Calculated properties

formula & symmetry & case & method & electron effective mass [m_0] \\
\hline
As1 Ba1 Rb1 & P6$_3$/mmc & - & r2SCAN meta-GGA & 0.33 \\
Ba6 I3 P2 Rh1 & C2/m & - & r2SCAN+rVV10 & 1.30 \\
C$_{12}$H$_6$F$_2$N$_2$O$_2$ & P$\bar{1}$ & - & r2SCAN+rVV10 & 3.20 \\
Ba1 S1 Se1 & Cccm & - & r2SCAN+rVV10 & 0.40 \\
Cl4 Cs1 Fe1 Li1 & P$\bar{1}$ & - & r2SCAN+U+rVV10 & 23.00 \\
Pr1 Rb3 Se6 Sm2 & C2/m & - & r2SCAN+rVV10 & 0.53 \\
PbFCl-type lanthanum fluoride selenide & - & - & DFT (PBEsol) & 0.43 \\
In2 O6 Sn1 Sr1 & R$\bar{3}$ & -0.5% biaxial strain in the (0001) plane & r2SCAN meta-GGA & 0.34 \\
Am2 O7 Sc1 Ta1 & Imma & - & r2SCAN meta-GGA & 13.00 \\
half-Heusler TaPtGa & - & - & r2SCAN meta-GGA & 0.22 \\
Br1 Cu1 O2 Ra2 & R$\bar{3}$m & - & r2SCAN+rVV10 & 0.52 \\
Lu11 O24 Y5 & C2 & - & r2SCAN meta-GGA & 0.49 \\